Compound & Space group & Method & Refractive index at 589 nm (along b) & Refractive index at 589 nm (at 30° from a) & Refractive index at 589 nm (at 30° from c) \\
\hline
TeBr$_4$ & C2/c, #15 & r2SCAN+rVV10 shifted to the HSE06 gap & 2.61 & 2.66 & 2.84 \\